Calculations on 1T-TiSe2 with PBE+D3(BJ) yield a unit cell volume (Z = 1) of 61.38 Å³.

With MEAM (force field), we obtain for Mn5FeCo4 in P4/mmm a unit cell volume of 115.0 Å³ and a number of formula units Z of 1.

With r2SCAN+rVV10, we obtain for RbLuTe4 in P4/nbm, #125 a unit cell volume (12 atoms) of 410.0 Å³.

With r2SCAN, we obtain for CdFe2S4 in P-3m1 a unit cell volume of 150.6 Å³ and a number of atoms in the cell of 7.

With r2SCAN, we obtain for Sc3PSe2 in Immm, #71 a unit cell volume of 238.6 Å³ and a number of formula units Z of 2.

Calculations on Cd4As2I3 in Pa-3, #205 with SCAN yield a unit cell volume of 2244 Å³ and a number of atoms in the cell of 72.

Calculations on Ba2CaNbO6 in C2/m, #12 with PBEsol yield a unit cell volume of 300.2 Å³ and a number of atoms in the cell of 20.

Calculations on Ba2ScBiO6 in R-3, #148 with TM yield a unit cell volume (hexagonal axes) of 445.3 Å³ and a number of atoms in the cell of 30.

With r2SCAN, we obtain for HfZnAl2 in P4/mmm, #123 a unit cell volume of 65.36 Å³ and a number of formula units Z of 1.

With HSE06, we obtain for Li8O2Br3Cl in Amm2 a unit cell volume (28 atoms) of 408.8 Å³ and a volume per atom of 14.60 Å³.

With r2SCAN, we obtain for Fe2Pd3Ag in P4/mmm, #123 a unit cell volume (Z = 1) of 87.00 Å³ and a volume per atom of 14.50 Å³.

Calculations on WIr2Co in I4/mmm with PBEsol yield a unit cell volume (8 atoms) of 108.3 Å³ and a volume per atom of 13.54 Å³.